We ran a learned potential, on slabs that it relaxed and DFT didn't on EuP2Ru2 (space group No. 139) (face: (0 0 1)) and found that its mean surface energy of the equilibrium shape, from slabs that a learned potential relaxed and DFT didn't is 1.57 J/m², its share of the equilibrium shape on its main form of face, from slabs that a learned potential relaxed and DFT didn't is 30 %, its flatness of the equilibrium shape, from slabs that a learned potential relaxed and DFT didn't is 1.75, its elongation of the equilibrium shape, from slabs that a learned potential relaxed and DFT didn't is 1, its sphericity of the equilibrium shape, from slabs that a learned potential relaxed and DFT didn't is 0.92 and its share of the equilibrium shape on {001}, from slabs that a learned potential relaxed and DFT didn't is 21 %.